Computed values

r2SCAN meta-GGA run on Sm11Ni4In9 (space group Cmmm) finished: mass per unit volume = 8.15 g cm⁻³, decomposition energy ΔE_d (compound minus competing phases) = -8 meV atom⁻¹, density of states at the Fermi energy = 0.54 per eV per atom
r2SCAN meta-GGA run on Ca2Mg4NiS7 (space group R-3m) finished: mass per unit volume = 2.94 g cm⁻³, decomposition energy ΔE_d (compound minus competing phases) = 65 meV atom⁻¹, cohesive energy of the solid = 4.26 eV per atom
r2SCAN meta-GGA run on Y3Pd2In3 (space group Cmcm) finished: mass per unit volume = 7.22 g cm⁻³, decomposition energy ΔE_d (compound minus competing phases) = 79 meV atom⁻¹, cohesive energy of the solid = 4.23 eV per atom, density of states at the Fermi energy = 0.76 per eV per atom
DFT (PBEsol) run on CrFe4Rh (space group F-43m), (001) biaxial strain, ε = +2.25% (remark: doubtful) finished: mass per unit volume = 8.859 g cm⁻³, average nearest-neighbor distance ⟨d_NN⟩ = 2.428 Å, shortest center-to-vertex distance in the Cr coordination polyhedron = 2.670 Å, maximum first-shell bond length around chromium = 2.846 Å, (001) out-of-plane strain = -1.641 %
rev-vdW-DF2 run on InSiS3 (space group P-31m) finished: mass per unit volume = 3.62 g cm⁻³, decomposition energy ΔE_d (compound minus competing phases) = 5 meV atom⁻¹
r2SCAN meta-GGA run on BaFe2N2 (space group Ibam) finished: mass per unit volume = 5.15 g cm⁻³, decomposition energy ΔE_d (compound minus competing phases) = 27 meV atom⁻¹, cohesive energy of the solid = 4.63 eV per atom
r2SCAN meta-GGA run on LuIrO4 (space group P21/c) finished: mass per unit volume = 10.14 g cm⁻³, decomposition energy ΔE_d (compound minus competing phases) = 17 meV atom⁻¹, cohesive energy of the solid = 5.89 eV per atom
r2SCAN+rVV10 run on amorphous hafnium aluminum silicon oxide (Hf0.46Al0.3Si0.24O1.85) (remark: a learned potential made the glass) finished: dens. = 6.11 g cm⁻³
r2SCAN+rVV10 run on Ta3Al3Bi4 (space group Cm) finished: mass per unit volume = 10.06 g cm⁻³, decomposition energy ΔE_d (compound minus competing phases) = 86 meV atom⁻¹, cohesive energy of the solid = 4.75 eV per atom, density of states at the Fermi energy = 0.53 per eV per atom
r2SCAN meta-GGA run on a-Fe-Co-B-Hf (17 at.% Co, 8 at.% B and 5 at.% Hf, balance Fe) (remark: a learned potential made the glass) finished: mass density ρ_m = 8.307 g cm⁻³, average coordination number Z = 12.5, mean bond length = 2.565 Å, formation energy per atom = 0.044 eV per atom
r2SCAN meta-GGA run on amorphous Co75B15Sc10 (remark: a learned potential made the glass) finished: mass density ρ_m = 7.557 g cm⁻³, formation energy per atom = -0.036 eV per atom
r2SCAN+rVV10 run on a-Hf-Mg-La-O (cation ratio Hf:Mg:La = 82:13:5) (remark: a learned potential made the glass) finished: mass density ρ_m = 8.799 g cm⁻³, elastic modulus (E) = 146.419 GPa, average cation CN = 6.230, mean bond length = 2.122 Å, formation energy per atom = -3.670 eV per atom
r2SCAN meta-GGA run on SrZn2As2 (space group P-3m1) finished: mass per unit volume = 5.47 g cm⁻³, decomposition energy ΔE_d (compound minus competing phases) = -91 meV atom⁻¹, cohesive energy of the solid = 2.91 eV per atom
SCAN run on MgB4 (magnesium tetraboride) (space group Pnma) finished: mass per unit volume = 2.55 g cm⁻³; vs measured: density = 2.495 g/cm³ (pycnometry)
r2SCAN meta-GGA run on W2TaMo3 (space group P2/m) finished: mass per unit volume = 14.41 g cm⁻³, average nearest-neighbor distance ⟨d_NN⟩ = 2.724 Å, unit cell dimension a = 2.768 Å, cell length b = 4.473 Å, c-axis length = 7.784 Å, lattice angle β of the conventional cell = 90.04 deg
HSE06 hybrid DFT run on LiCN (lithium cyanide) (space group Pmmn) finished: mass per unit volume = 1.516 g cm⁻³, average nearest-neighbor distance ⟨d_NN⟩ = 1.494 Å, unit cell dimension a = 3.191 Å, cell length b = 5.081 Å, c-axis length = 4.452 Å, mean Li-site bond distance (CN = 8) = 2.457 Å; vs measured: LiCN (orthorhombic, Pnma): density = 1.0755 g/cm³
r2SCAN+rVV10 run on CrSeI (space group I41md) finished: mass per unit volume = 5.52 g cm⁻³, cohesive energy of the solid = 3.34 eV per atom
HSE06 hybrid DFT run on Cs2Pt3Se4 (space group Fmmm) finished: mass per unit volume = 7.022 g cm⁻³, average nearest-neighbor distance ⟨d_NN⟩ = 2.769 Å, unit cell dimension a = 6.688 Å, cell length b = 11.40 Å, c-axis length = 14.48 Å, mean bond length at the Cs site for 15-fold coordination = 3.950 Å
r2SCAN+rVV10 run on a-Te-Ge-Se (40 at.% Ge and 15 at.% Se, balance Te) (remark: a learned potential made the glass) finished: dens. = 5.23 g cm⁻³
r2SCAN+rVV10 run on NaAlSnP2 (space group Pnma) finished: mass per unit volume = 3.29 g cm⁻³, decomposition energy ΔE_d (compound minus competing phases) = 68 meV atom⁻¹, cohesive energy of the solid = 3.55 eV per atom
r2SCAN meta-GGA run on Pb2MnO3 (space group P-3m1) finished: mass per unit volume = 9.711 g cm⁻³, average nearest-neighbor distance ⟨d_NN⟩ = 2.309 Å, unit cell dimension a = 3.225 Å, c-axis length = 9.820 Å, mean Pb-site bond distance (CN = 6) = 2.725 Å
r2SCAN meta-GGA run on Ba8Sr2Mg (space group C2/m) finished: mass per unit volume = 3.26 g cm⁻³
r2SCAN meta-GGA run on CaPdSb (space group Pnma) finished: mass per unit volume = 6.56 g cm⁻³, decomposition energy ΔE_d (compound minus competing phases) = -54 meV atom⁻¹, cohesive energy of the solid = 3.92 eV per atom, density of states at the Fermi energy = 0.46 per eV per atom
DFT (PBEsol) run on Li2HgGeS3Se (space group Cm) finished: mass per unit volume = 4.385 g cm⁻³, average nearest-neighbor distance ⟨d_NN⟩ = 2.333 Å, unit cell dimension a = 7.957 Å, cell length b = 7.864 Å, c-axis length = 6.837 Å, lattice angle β of the conventional cell = 125.1 deg
r2SCAN meta-GGA run on Pb3ZrTi2O9 (space group Pmm2) finished: mass per unit volume = 7.75 g cm⁻³, decomposition energy ΔE_d (compound minus competing phases) = 23 meV atom⁻¹, cohesive energy of the solid = 5.86 eV per atom
DFT (PBEsol) run on Ca2CrP3 (space group P-1) finished: mass per unit volume = 3.252 g cm⁻³, average nearest-neighbor distance ⟨d_NN⟩ = 2.411 Å, unit cell dimension a = 5.814 Å, cell length b = 5.964 Å, c-axis length = 7.474 Å, average distance from the P site to its first coordination shell = 2.204 Å
r2SCAN meta-GGA run on Mn2CoAl (space group F-43m), +1.5% biaxial strain in the (110) plane finished: mass per unit volume = 6.191 g cm⁻³, average nearest-neighbor distance ⟨d_NN⟩ = 2.547 Å, shortest center-to-vertex distance in the Al coordination polyhedron = 2.542 Å, maximum first-shell bond length around aluminum = 2.607 Å, (110) out-of-plane strain = -1.048 %
HSE06 hybrid DFT run on LaSmO2Te (space group P3m1) finished: mass per unit volume = 6.99 g cm⁻³, decomposition energy ΔE_d (compound minus competing phases) = 107 meV atom⁻¹
r2SCAN+rVV10 run on AgBi2F12 (space group P-1) finished: mass per unit volume = 5.86 g cm⁻³, decomposition energy ΔE_d (compound minus competing phases) = -11 meV atom⁻¹, cohesive energy of the solid = 3.10 eV per atom
r2SCAN+rVV10 run on Cs2TlYBr6 (space group Fm-3m) finished: mass per unit volume = 4.24 g cm⁻³, decomposition energy ΔE_d (compound minus competing phases) = 47 meV atom⁻¹, cohesive energy of the solid = 3.60 eV per atom
r2SCAN+rVV10 run on TiNbTe4 (space group P2/m) finished: mass per unit volume = 6.59 g cm⁻³, decomposition energy ΔE_d (compound minus competing phases) = 27 meV atom⁻¹, cohesive energy of the solid = 4.25 eV per atom, density of states at the Fermi energy = 0.59 per eV per atom
r2SCAN meta-GGA run on CaSc2Hf3Pt4Sn3Bi2Te (space group P-4m2) finished: mass per unit volume = 10.17 g cm⁻³, decomposition energy ΔE_d (compound minus competing phases) = 43 meV atom⁻¹, cohesive energy of the solid = 5.40 eV per atom, density of states at the Fermi energy = 0.04 per eV per atom